| Compound | Symmetry | Method | Result |
|---|---|---|---|
| Na2CeCoF8 (sodium cerium cobalt fluoride) | P2/m | r²SCAN+U | magnetic moment 0.00 μB/atom |
| ordered Cs0.75K0.25Au | P4/mmm | HSE06 | calculated energy gap 0.41 eV |